formula & symmetry & case & method & result \\
\hline
Ti$_{0.5}$Ge$_{0.5}$O$_2$ & P4$_2$/mnm, tetragonal & random solid solution & r2SCAN & average Ge–O nearest-neighbor distance 1.90 Å; average Ti–O nearest-neighbor distance 1.95 Å \\
sudburyite (PdSb) & P63/mmc & (10-10) surface & r2SCAN+rVV10 & work function Φ 4.73 eV \\
RbMn(SO4)2 & C2/m & - & r2SCAN+U & Weiss constant θ -23 K \\
4H-SiC & - & O$_{i}$–Ti$_{Si}$ complex & r2SCAN & metastable (0/-) CTL above the VBM 2.70 eV; metastable (-/2-) CTL above the VBM 1.46 eV \\
CsRbBi$_2$ & P2$_1$/c, monoclinic & - & r2SCAN & cell volume per atom 48.5 Å^3/atom \\
Mg3Ag4In2Ga2 & P-3m1 & - & r2SCAN & ρλ product along the least favorable axis 11.9 ×10⁻¹⁶ Ω m² \\
In$_2$GaSn$_3$ & Cmmm, orthorhombic & - & r2SCAN & ρλ product along the least favorable axis 11.0 ×10⁻¹⁶ Ω m² \\
Sr$_5$PbTe$_6$ & C2/m, monoclinic & - & HSE06 & computed band gap E$_g$ 2.74 eV \\